With r2SCAN, we obtain for Ga1 Hf2 N1 [P63/mmc] a superconducting transition temperature for μ* = 0.10 of 0.67 K and a superconducting transition temperature for μ* = 0.16 of 0.00 K.